beta-P2W by r2SCAN meta-GGA → conventional cell volume (12 atoms) 177.4 Å³
Li3BO3 (P21/c) by r2SCAN+rVV10 → unit cell volume 238.0 Å³, number of atoms in the cell 28, volume per atom 8.500 Å³